## Mo$_5$Ir$_4$Rh (space group P4/mmm)
PBEsol+DMFT results
Sommerfeld coefficient γ: 13.95 mJ/(mol K²)

## Ta$_2$MoZn (space group P4/mmm)
PBEsol+DMFT results
Sommerfeld coefficient γ: 3.304 mJ/(mol K²)

## Hf$_2$TaNbGe$_2$ (space group Immm)
PBEsol+DMFT results
Sommerfeld coefficient γ: 6.384 mJ/(mol K²)

## VMn$_2$Ga (space group Fm$\bar{3}$m)
PBEsol+DMFT results
Sommerfeld coefficient γ: 44.92 mJ/(mol K²)

## VFeSb (space group P6$_3$/mmc), uniaxially strained by +1.5% along [1$\bar{1}$00]
PBEsol+DMFT results
Sommerfeld coefficient γ: 18.393 mJ/(mol K²)

## Ti$_6$W$_5$Al (space group Immm), uniaxial strain ∥ [100]: +3%, transverse dimensions constant
PBEsol+DMFT results
Sommerfeld coefficient γ: 30.47 mJ/(mol K²)

## FeAuSb$_4$ (space group P2$_1$/c)
PBEsol+DMFT results
Sommerfeld coefficient γ: 12.924 mJ/(mol K²)

## Co$_6$AlGa (space group P4/mmm), -0.75% isotropic strain within the (110) plane
PBEsol+DMFT results
Sommerfeld coefficient γ: 99.28 mJ/(mol K²)